{"compound": "tetragonal ZrCu4Al8", "space_group": "I4/mmm, no. 139", "method": "r2SCAN", "energy above hull [meV/atom]": 35, "cohesive energy [eV/atom]": 4.14, "states at Fermi level [per eV per atom]": 0.27, "unenhanced Sommerfeld coefficient [mJ/(mol K²)]": 8.2, "density [g/cm³]": 4.96}
{"compound": "tetragonal RuRh2Pt", "space_group": "P4/mmm, no. 123", "method": "r2SCAN", "energy above hull [meV/atom]": 0.0, "cohesive energy [eV/atom]": 5.75, "states at Fermi level [per eV per atom]": 0.94, "unenhanced Sommerfeld coefficient [mJ/(mol K²)]": 8.92, "density [g/cm³]": 14.84, "formation energy with spin-orbit coupling [eV/atom]": -0.038}
{"compound": "Zr4Ag3", "space_group": "I4/mmm", "method": "r2SCAN", "energy above hull [meV/atom]": 16, "cohesive energy [eV/atom]": 4.58, "states at Fermi level [per eV per atom]": 0.49, "unenhanced Sommerfeld coefficient [mJ/(mol K²)]": 8.12, "density [g/cm³]": 7.92}
{"compound": "rhombohedral Sc4RhCu2Ag", "space_group": "R-3m, no. 166", "method": "r2SCAN", "energy above hull [meV/atom]": 14, "cohesive energy [eV/atom]": 4.48, "states at Fermi level [per eV per atom]": 0.71, "unenhanced Sommerfeld coefficient [mJ/(mol K²)]": 13.28, "density [g/cm³]": 6.10}
{"compound": "orthorhombic MoCoNi", "space_group": "Imm2, no. 44", "method": "r2SCAN", "energy above hull [meV/atom]": 105, "cohesive energy [eV/atom]": 4.92, "states at Fermi level [per eV per atom]": 0.69, "unenhanced Sommerfeld coefficient [mJ/(mol K²)]": 4.89, "density [g/cm³]": 9.75}
{"compound": "monoclinic CaAg2RhCl8", "space_group": "P2/m, no. 10", "method": "r2SCAN+rVV10", "energy above hull [meV/atom]": 50, "cohesive energy [eV/atom]": 3.30, "states at Fermi level [per eV per atom]": 0.34, "unenhanced Sommerfeld coefficient [mJ/(mol K²)]": 9.6, "density [g/cm³]": 3.80}
{"compound": "orthorhombic Mo2Co6P3", "space_group": "Pmmn, no. 59", "method": "r2SCAN", "energy above hull [meV/atom]": 94, "cohesive energy [eV/atom]": 4.86, "states at Fermi level [per eV per atom]": 0.70, "unenhanced Sommerfeld coefficient [mJ/(mol K²)]": 18.0, "density [g/cm³]": 8.42}
{"compound": "CuGa5O8", "space_group": "F-43m", "method": "r2SCAN", "energy above hull [meV/atom]": 82, "cohesive energy [eV/atom]": 4.76, "states at Fermi level [per eV per atom]": 0.21, "unenhanced Sommerfeld coefficient [mJ/(mol K²)]": 7.0, "density [g/cm³]": 6.22}
{"compound": "orthorhombic Ba2BiCu4O8", "space_group": "Cmmm, no. 65", "method": "r2SCAN", "energy above hull [meV/atom]": 31, "cohesive energy [eV/atom]": 4.42, "states at Fermi level [per eV per atom]": 0.14, "unenhanced Sommerfeld coefficient [mJ/(mol K²)]": 5.0, "density [g/cm³]": 6.94, "formation energy with spin-orbit coupling [eV/atom]": -1.410}
{"compound": "Hf4GeSi", "space_group": "I422", "method": "r2SCAN", "energy above hull [meV/atom]": 3, "cohesive energy [eV/atom]": 6.42, "states at Fermi level [per eV per atom]": 0.38, "unenhanced Sommerfeld coefficient [mJ/(mol K²)]": 5.34, "density [g/cm³]": 11.95, "formation energy with spin-orbit coupling [eV/atom]": -0.751}
{"compound": "monoclinic Ni3AlSi", "space_group": "C2/m, no. 12", "method": "r2SCAN", "energy above hull [meV/atom]": 45, "cohesive energy [eV/atom]": 4.99, "states at Fermi level [per eV per atom]": 0.43, "unenhanced Sommerfeld coefficient [mJ/(mol K²)]": 5.10, "density [g/cm³]": 6.94}
{"compound": "rhombohedral As3Se2", "space_group": "R-3m, no. 166", "method": "r2SCAN+rVV10", "energy above hull [meV/atom]": 70, "cohesive energy [eV/atom]": 2.94, "states at Fermi level [per eV per atom]": 0.41, "unenhanced Sommerfeld coefficient [mJ/(mol K²)]": 4.80, "density [g/cm³]": 5.66}
{"compound": "tetragonal ScMg2Au", "space_group": "P4mm, no. 99", "method": "r2SCAN", "energy above hull [meV/atom]": 86, "cohesive energy [eV/atom]": 3.13, "states at Fermi level [per eV per atom]": 0.41, "unenhanced Sommerfeld coefficient [mJ/(mol K²)]": 3.84, "density [g/cm³]": 5.90, "formation energy with spin-orbit coupling [eV/atom]": -0.430}
{"compound": "BaNiP", "space_group": "Cmce", "method": "r2SCAN", "energy above hull [meV/atom]": 0.0, "cohesive energy [eV/atom]": 4.37, "states at Fermi level [per eV per atom]": 0.03, "unenhanced Sommerfeld coefficient [mJ/(mol K²)]": 0.24, "density [g/cm³]": 5.59}
{"compound": "Li3PaTi2Te6", "space_group": "C2/m", "method": "r2SCAN+rVV10", "energy above hull [meV/atom]": 18, "cohesive energy [eV/atom]": 4.06, "states at Fermi level [per eV per atom]": 0.07, "unenhanced Sommerfeld coefficient [mJ/(mol K²)]": 1.8, "density [g/cm³]": 6.07, "formation energy with spin-orbit coupling [eV/atom]": -1.008}
{"compound": "BaAgGe", "space_group": "Imm2", "method": "r2SCAN", "energy above hull [meV/atom]": 33, "cohesive energy [eV/atom]": 3.41, "states at Fermi level [per eV per atom]": 0.17, "unenhanced Sommerfeld coefficient [mJ/(mol K²)]": 1.20, "density [g/cm³]": 6.64}